scheelite-type lithium gadolinium fluoride by r²SCANh → E_form -4.0 eV per atom
triclinic AcNiPuS4 [P-1] by r2SCAN → Pu 5f PDOS per atom integrated over occupied states 5.2, Pu 5f-band center vs. VBM (occupied states) -1.32 eV, S 3p PDOS per atom integrated over occupied states 4.6, S 3p-band center vs. VBM (occupied states) -3.27 eV
monoclinic Hf2GaGe [P21/m] by r2SCAN → elastic tensor component C44 139 GPa, elastic tensor component C55 76.9 GPa, elastic tensor component C66 64.9 GPa, elastic tensor component C15 -26.1 GPa, elastic tensor component C25 15.7 GPa, elastic tensor component C35 -7.1 GPa
rhombohedral GeSnSeTe [R-3m] by PET-OMat-S (machine-learned potential) → E_form -0.2 eV per atom
rhombohedral MgTi2VO6 [R3], T = 600 K by r²SCAN+U → wavenumber below which modes carry 50% of the heat in a polycrystal with 100 nm grains 124 cm^-1, wavenumber below which modes carry 90% of the heat in a polycrystal with 100 nm grains 259 cm^-1
Hf6GeSb2 [P-62m] by r2SCAN → shear modulus G 65.2 GPa, E-modulus 168 GPa, lateral contraction ratio ν 0.29, density ρ 12.2 g/cm³, modulus of hydrostatic compression 132 GPa, universal elastic anisotropy index 0.04
tetragonal Zr2Cu2SnSiAs2 [P-4m2] by r2SCAN → E_form -0.6 eV per atom
Ti6PtSn [Pm-3] by r2SCAN → E_form -0.5 eV per atom